{"formula": "F3OSb", "sg": "#2", "xc": "r2SCAN+rVV10", "C11 [GPa]": 24.8, "C12 [GPa]": 15.8, "C13 [GPa]": 17.7, "C22 [GPa]": 74.1, "C23 [GPa]": 32.9, "C33 [GPa]": 69.4}
{"formula": "HfTi2Zn9", "sg": "R-3m", "xc": "r2SCAN", "C11 [GPa]": 205, "C12 [GPa]": 76.8, "C13 [GPa]": 73.2, "C33 [GPa]": 205, "C44 [GPa]": 79.3, "C14 [GPa]": 1.5}
{"formula": "In2MnS3Se", "sg": "#1", "xc": "r2SCAN+rVV10", "C11 [GPa]": 45.8, "C12 [GPa]": 29.6, "C13 [GPa]": 29.8, "C22 [GPa]": 45.6, "C23 [GPa]": 29.5, "C33 [GPa]": 51.7}
{"formula": "Au2HfPd", "sg": "#59", "xc": "r2SCAN", "C44 [GPa]": 68.6, "C55 [GPa]": 51.7, "C66 [GPa]": 40.6}
{"formula": "BaO6TeV", "sg": "#163", "xc": "r2SCAN", "C11 [GPa]": 219, "C12 [GPa]": 110, "C13 [GPa]": 49.7, "C33 [GPa]": 107, "C44 [GPa]": 33.1, "C15 [GPa]": 18.3}
{"formula": "C8H11NO7", "sg": "#2", "xc": "r2SCAN+rVV10", "C24 [GPa]": 20.3, "C25 [GPa]": 1.4, "C26 [GPa]": -3.9, "C34 [GPa]": 37.4, "C35 [GPa]": 4.1, "C36 [GPa]": -0.1}
{"formula": "UB4 (uranium tetraboride)", "sg": "#127", "xc": "r2SCAN", "C11 [GPa]": 476, "C12 [GPa]": 54.6, "C13 [GPa]": 30.0, "C33 [GPa]": 479, "C44 [GPa]": 168, "C66 [GPa]": 178}
{"formula": "AlGa5Y", "sg": "#123", "xc": "r2SCAN", "C11 [GPa]": 102, "C12 [GPa]": 37.3, "C13 [GPa]": 57.6, "C33 [GPa]": 106, "C44 [GPa]": 34.6, "C66 [GPa]": 14.8}
{"formula": "IrPtSr", "sg": "#74", "xc": "r2SCAN", "C11 [GPa]": 239, "C12 [GPa]": 101, "C13 [GPa]": 127, "C22 [GPa]": 228, "C23 [GPa]": 96.0, "C33 [GPa]": 214}
{"formula": "B2CeOs2", "sg": "#70", "xc": "r2SCAN", "C11 [GPa]": 284, "C12 [GPa]": 132, "C13 [GPa]": 177, "C22 [GPa]": 299, "C23 [GPa]": 73.8, "C33 [GPa]": 242}
{"formula": "Cu7Ag", "sg": "C2/m", "xc": "r2SCAN", "C44 [GPa]": 42.1, "C55 [GPa]": 44.3, "C66 [GPa]": 66.4, "C15 [GPa]": 24.2, "C25 [GPa]": -26.1, "C35 [GPa]": 1.8}
{"formula": "KTaCl6 (potassium hexachlorotantalate(V))", "sg": "#15", "xc": "r2SCAN+rVV10", "C44 [GPa]": 7.1, "C55 [GPa]": 6.4, "C66 [GPa]": 7.4, "C15 [GPa]": -0.1, "C25 [GPa]": -0.7, "C35 [GPa]": 1.5}